Task: estimate the r2SCAN+rVV10 with HSE06 band edges result for a Pt interstitial (Ptᵢ) in antifluorite K₂PtCl₆ (remark: further charges may be stable).
Answer: trap level E_t − E_v (−/0) 2.37 eV and trap depth E_c − E_t (−/0) 0.70 eV

Task: estimate the r2SCAN with HSE06 band edges result for a Ba antisite on the Pd site (Ba_Pd) in Ba1 O6 Pd1 Te1 in P312 (remark: further charges may be stable).
Answer: emission bandwidth at 300 K for electron capture by a center of charge -1 0.55 eV

Task: estimate the r2SCAN+rVV10 with HSE06 band edges result for the BaTiF₆ (112̄0) (R3̄m)/Ga₂O₃ (0001) (R3̄c) heterojunction.
Answer: VBO (BaTiF₆ − Ga₂O₃) -3.45 eV and CBO (BaTiF₆ − Ga₂O₃) -1.44 eV

Task: estimate the r2SCAN result for YP3O9 in Cc (remark: signs depend on the cell's orientation).
Answer: ionic Pockels coefficient r42 -0.43 pm/V, ionic Pockels coefficient r23 -0.36 pm/V, ionic Pockels coefficient r11 -0.21 pm/V, ionic Pockels coefficient r33 0.22 pm/V, ionic Pockels coefficient r13 0.26 pm/V and ionic Pockels coefficient r21 -0.24 pm/V